We ran r2SCAN+U on TiMn2O5 [Cc, no. 9] and found that its lead of the best altermagnetic order over the best other is -44.5 meV per magnetic atom.

When WMnYNaO6 [P21, no. 4] is calculated with r2SCAN, the lead of the best altermagnetic order over the best other is -4.8 meV per magnetic atom.